non-crystalline Si$_{30.5}$Y$_{3.4}$O$_{66.1}$
functional: r²SCAN+rVV10
remark: a learned potential made the glass; the cells have voids
high-frequency relative permittivity (ε$_∞$): 2.31
static relative permittivity: 4.87

non-crystalline germanium-phosphorus-tellurium-sulfur (32 at.% Ge, 12 at.% P, 18 at.% Te and 38 at.% S)
functional: r²SCAN+rVV10
remark: a learned potential made the glass
high-frequency relative permittivity (ε$_∞$): 8.92
static relative permittivity: 13.6

amorphous Si0.61Ti0.25Al0.08Zr0.06O1.96
functional: r²SCAN+rVV10
remark: a learned potential made the glass
high-frequency relative permittivity (ε$_∞$): 2.89
static relative permittivity: 7.05

amorphous Zr67Lu33 oxynitride with 50% N
functional: r²SCAN+rVV10
remark: a learned potential made the glass
high-frequency relative permittivity (ε$_∞$): 5.95
static relative permittivity: 25.3

amorphous Sn62Ge16In11Zn11 oxide
functional: r²SCAN+rVV10
remark: a learned potential made the glass
high-frequency relative permittivity (ε$_∞$): 4.15
static relative permittivity: 13.7

non-crystalline Al$_{24.3}$Si$_{14.2}$O$_{54.7}$N$_{6.8}$
functional: r²SCAN+rVV10
remark: a learned potential made the glass
high-frequency relative permittivity (ε$_∞$): 2.78
static relative permittivity: 8.12

non-crystalline Hf$_{29.7}$Al$_{5.6}$Zr$_{1.9}$O$_{45.9}$N$_{17}$
functional: r²SCAN+rVV10
remark: a learned potential made the glass
high-frequency relative permittivity (ε$_∞$): 5.09
static relative permittivity: 22.4

non-crystalline germanium-selenium (8 at.% Ge and 92 at.% Se)
functional: r²SCAN+rVV10
remark: a learned potential made the glass
high-frequency relative permittivity (ε$_∞$): 6.95
static relative permittivity: 8.40

amorphous SiO2–B2O3–Na2O–CaO–MgO (65 mol% SiO2, 5 mol% B2O3, 17.6 mol% Na2O, 7.5 mol% CaO, 4.9 mol% MgO)
functional: r²SCAN+rVV10
remark: a learned potential made the glass
high-frequency relative permittivity (ε$_∞$): 2.31
static relative permittivity: 6.13